First-principles data

Calculations on NiGeSb<sub>2</sub> [P2<sub>1</sub>/c] with r²SCAN yield a bulk modulus of 88 GPa.
With r²SCAN, we obtain for the (110) surface of Mg6MnS8 [Fm-3m] (ending in half a plane of S over half a plane of Mg, half a plane of S and Mg2MnS4) an outer atoms move out from slab middle (S) of 0.08 Å.
With r²SCAN and r²SCAN+rVV10, we obtain for HgC12N6H8Br2 [P-1] a static dielectric constant of 5.1.
Calculations on tantalum disulfide (TaS<sub>2</sub>) [P6<sub>3</sub>mc] with Meep, on r²SCAN yield a wire grid's extinction ratio at 365 nm of 16.9 dB and a wire grid's transmittance at 365 nm of 73 %.
Calculations on strontium calcium titanium oxide (SrCaTi<sub>4</sub>O<sub>10</sub>) [P1] (ε<sub>biax</sub> = -2% in the (100) plane) with HSE06 yield a lattice constant a of 5.740 Å, a lattice constant b of 5.595 Å, a lattice constant c of 7.213 Å, a density of 3.911 g/cm³, a mean distance to the nearest neighbour of 1.869 Å and a shortest distance from Ti to its first shell of neighbours of 1.778 Å.
Calculations on ZrCoGa intermetallic [P-62m] with r²SCAN yield a states at the Fermi level of 0.46 per eV per atom.
Calculations on Ca<sub>2</sub>NiPd<sub>3</sub>Sn<sub>4</sub> intermetallic [P-4m2] with r²SCAN yield a states at the Fermi level of 0.47 per eV per atom.
Calculations on ordered Hf<sub>0.5</sub>Ti<sub>0.5</sub>Zn<sub>3</sub> [P-6m2] with r²SCAN yield a quadrupole coupling size (Ti) of 8.28 MHz and a highest NQR line (Ti) of 1.77 MHz.
Calculations on MgRhGa [I4mm] with r²SCAN (remark: metallic, and in good metals electrons carry most of the heat) yield a bulk over shear modulus of 1.91, a longitudinal sound speed of 4.90 km/s, a transverse sound speed of 2.72 km/s, a mean sound speed of 3.03 km/s, a Debye temperature of 363 K and a minimum lattice thermal conductivity of 0.93 W/(m K).
With LDA, we obtain for gold tin phosphide (Au<sub>2</sub>SnP<sub>2</sub>) [P-3m1] a theoretical band gap of 0.00 eV.
Calculations on NiV3O8 [P1] with r²SCAN+U yield a field gradient Vzz (Ni) of -4.69 ×10²¹ V/m², a field gradient's asymmetry (Ni) of 0.44, a quadrupole coupling size (Ni) of 18.4 MHz and a highest NQR line (Ni) of 9.48 MHz.
With r²SCAN shifted to the HSE06 gap, we obtain for calcium ruthenium phosphide (Ca<sub>2</sub>RuP<sub>4</sub>) [Pbca] a theoretical onset above band gap of 0.21 eV, an onset of direct absorption at 10 per μm of 1.59 eV, a direct absorption at 589 nm of 29 per μm and an efficiency of an ideal solar cell 0.5 μm thick by direct absorption of 27.1 %.